First-principles data

Formula	Symmetry	Case	Method	Minimum direct band gap E$_g$ (G0W0 on r2SCAN) [eV]	Lowest direct bandgap relative to the fundamental bandgap (one-shot GW from r2SCAN) [eV]
Ge$_2$TeS$_2$	Cc, #9	start: r²SCAN	G0W0@r²SCAN	2.59	0.31
Cs$_3$AuSn$_4$	Pmmn, #59	start: r²SCAN	G0W0@r²SCAN	1.47	0.22